DFT results

ordered Sr0.5Ca0.5SeS [Pnc2] was studied in DFT-r2SCAN, where its cell volume V equals 292.3 Å³, its number of atoms in the cell equals 12 and its volume per atom equals 24.36 Å³.

CaBe2N2 [I4/mcm] was studied in DFT-r2SCAN, where its unit cell volume (20 atoms) equals 209.6 Å³.

Within r2SCAN+U, TlVF3 [Pm-3m] is found to have a volume of the unit cell (5 atoms) of 73.60 Å³.

Sr4AuGa [P4/mmm] was studied in WC, where its cell volume equals 208.0 Å³ and its number of atoms in the cell equals 6.

Within DFT-r2SCAN, La2Pt3Al4Sn [P-4m2] is found to have a unit cell volume (10 atoms) of 203.9 Å³ and a volume per atom of 20.39 Å³.

Within DFT-PBEsol, TaVMnOs [I4/mmm] is found to have a unit cell volume (16 atoms) of 218.8 Å³ and a volume per atom of 13.68 Å³.

Ag3NiPd3O8 [C2/m] was studied in r2SCAN+U, where its volume of the unit cell (30 atoms) equals 369.0 Å³.

In2GaAlSb4 [P1] was studied in DFT-PBEsol, where its unit cell volume (8 atoms) equals 254.0 Å³.

Ir2CuPtAl4 [C222] was studied in DFT-PBEsol, where its cell volume (16 atoms) equals 218.8 Å³.

Mg4HfRh6As6 [Im-3m] was studied in DFT-r2SCAN, where its unit cell volume equals 554.5 Å³ and its number of atoms in the cell equals 34.

Ga3NPAs [Imm2] was studied in PET-OMAD-S+D3(BJ) (machine-learned potential), where its unit cell volume (Z = 2) equals 205.1 Å³.

SnSi3 [Cm] was studied in DFT (LDA), where its unit-cell volume equals 359.5 Å³ and its number of formula units Z equals 4.

indium(III) nitride (InN) was studied in DFT-PBEsol, where its cell volume equals 61.99 Å³, its number of formula units Z equals 2 and its volume per atom equals 15.50 Å³.

Within GFN1-xTB (tight binding), GaB5N4P2 [P3m1] is found to have a cell volume V of 132.0 Å³ and a number of atoms in the cell of 12.

Ir2FeSn [Fm-3m] was studied in PET-OMat-S (machine-learned potential), where its volume of the conventional unit cell equals 250.1 Å³ and its number of atoms in the cell equals 16.

Within PET-OMat-S (machine-learned potential), Dy2CuAu [Fm-3m] is found to have a volume of the conventional unit cell of 353.5 Å³ and a number of atoms in the cell of 16.